Simulation summary

1. Bi1 Cl6 Cu1 Tl2 [I4mm, No. 107]: r2SCAN+rVV10 in-plane (ab) hole effective mass 0.54 m_e, effective mass of holes in the c direction 0.64 m_e
2. C$_9$H$_4$FeN$_2$O$_4$ [P2$_1$/c, No. 14]: r2SCAN+rVV10 b-axis hole effective mass 44 m_e